r2SCAN+rVV10 predicts that C₂₂H₁₄O [P1̄] has a shortest C–H distance of 1.08 Å, a dNN(C–C) of 1.36 Å and a shortest C–O distance of 1.37 Å.